At the r2SCAN meta-GGA level, Am1 Ga4 La3 O12 in Pm, no. 6 shows a magnetic moment per formula unit of 6.0 μB.

At the GGA-PBEsol level, Cu1 Ge1 Tb1 in P6_3mc, no. 186 (remark: 4f moments left out) shows a net magnetisation per formula unit of 0.00 Bohr magnetons.

According to r2SCAN+rVV10, Pt4Se3Br2 in I-4m2 has a total magnetic moment per formula unit of 0.00 μB.

At the r2SCAN meta-GGA level, L21 Ni2MnAl shows a net magnetic moment of 4.79 μB/formula unit.

At the LDA (VWN) level, As3 Np4 P1 in Im-3m, no. 229 (remark: another spin order may be lower) shows a total spin moment of 15.25 μB per formula unit.

At the BEEF-vdW level, Bi3 Fe2 O9 Ru1 in C2/m, no. 12 (remark: another spin order may be lower) shows a total spin moment per formula unit of 9.33 μB.

According to r2SCAN meta-GGA, Al1 Ni1 Si1 in F-43m, no. 216 has a net moment per formula unit of 0.00 μB.

According to SCAN+rVV10, Cd4FeOSe4 in I-4 (remark: another spin order may be lower) has a total magnetization of 4.01 μB per formula unit.

According to r2SCAN meta-GGA, B13C3N12 in P-3m1 has a magnetic moment of 0.00 μB/formula unit.

According to HSEsol, cubic CoSe2 has a total spin moment per formula unit of 1.00 μB.

At the r2SCAN+rVV10 level, Eu1 Ge2 K4 Se6 in C2, no. 5 shows a magnetic moment of 7.00 μB/formula unit.

At the rev-vdW-DF2 level, β-pyrochlore RbOs2O6 shows a net magnetic moment of 0.00 μB per formula unit.

At the r2SCAN meta-GGA level, Co1 Mo1 Si2 Ti1 in Imm2, no. 44 (remark: the magnetic order is undecided) shows a total magnetic moment of 0.00 μB per formula unit.

At the r2SCAN meta-GGA level, O6 Pb3 Pd1 V1 in R-3c, no. 167 (remark: another spin order may be lower) shows a magnetic moment of 1.1 μB/formula unit.

At the r2SCAN meta-GGA level, C4 Cr1 Ta4 in I4/m, no. 87 shows a total magnetization of 0.00 μB per formula unit.

According to r2SCAN meta-GGA, CaMnBi2 in P4/nmm has a magnetic moment per formula unit of 0.00 μB.